compound  space group  method  result
SrMgAgZn  R3m, no. 160  r2SCAN  unit-cell volume (hexagonal axes, Z = 3) 311.4 Å³
kesterite-type Li2CuPS4  -  LDA  unit-cell volume (Z = 2) 280.7 Å³; volume per atom 17.55 Å³
YInGa2Al2N6  Cm, no. 8  SevenNet-0 (machine-learned potential)  unit-cell volume (24 atoms) 315.9 Å³
GaAl2P2As  Cm, no. 8  PBEsol  unit-cell volume (24 atoms) 507.1 Å³; volume per atom 21.13 Å³
MgCdSeTe  R3m  PBEsol  unit-cell volume (hexagonal axes, 12 atoms) 362.6 Å³
Sc2In6SnC  R-3m, no. 166  r2SCAN  unit-cell volume (hexagonal axes) 689.1 Å³; number of formula units Z 3
Cs3Ag2Cl2Br3  I4/mmm, no. 139  HSE06  unit-cell volume 765.1 Å³; number of atoms in the cell 20; volume per atom 38.26 Å³
Ta8W  I4/mmm, no. 139  r2SCAN+rVV10  unit-cell volume (Z = 2) 317.0 Å³
orthorhombic InS  Pnnm, no. 58  r2SCAN+rVV10  unit-cell volume (Z = 4) 189.4 Å³
BaEr2NiO5  Immm, no. 71  r2SCAN+U  unit-cell volume (Z = 2) 240.5 Å³
C15H11AsOS2  Cc, no. 9  r2SCAN+rVV10  unit-cell volume (Z = 4) 1376 Å³; volume per atom 11.47 Å³
Mn2Ni4InSn  R-3m, no. 166  PBE  unit-cell volume (hexagonal axes) 333.8 Å³; number of atoms in the cell 24
K4Ag3O6  C2/m, no. 12  r2SCAN  unit-cell volume (26 atoms) 482.8 Å³; volume per atom 18.57 Å³
SiGe  P3m1, no. 156  PET-MAD-S 1.6 (machine-learned potential)  unit-cell volume 128.6 Å³; number of formula units Z 3
ZnSiPAs  R3m, no. 160  PBE  unit-cell volume (hexagonal axes, 12 atoms) 252.1 Å³; volume per atom 21.01 Å³
Ag2HgGeS3Te  Cm, no. 8  PBEsol  unit-cell volume (Z = 2) 386.5 Å³
Li2MnN2  P-3m1, no. 164  PW91  unit-cell volume (5 atoms) 43.35 Å³; volume per atom 8.671 Å³
K4OF2  Pbam, no. 55  r2SCAN  unit-cell volume 289.1 Å³; number of formula units Z 2
V2BC  Amm2, no. 38  r2SCAN  unit-cell volume 68.43 Å³; number of formula units Z 2
KCrI4  R-3  PBE  unit-cell volume (hexagonal axes) 2149 Å³; number of atoms in the cell 54
AlAsO4  P3121  MACE-MPA-0 (machine-learned potential)  unit-cell volume 266.4 Å³; number of atoms in the cell 18; volume per atom 14.80 Å³
hexagonal MoSi2  -  PBEsol  unit-cell volume (Z = 3) 119.2 Å³; volume per atom 13.24 Å³
MgLaPtIn3  Pmma  PBEsol  unit-cell volume 270.9 Å³; number of atoms in the cell 12
NaFeGa4O8  Pm, no. 6  r2SCAN+U  unit-cell volume 598.1 Å³; number of atoms in the cell 56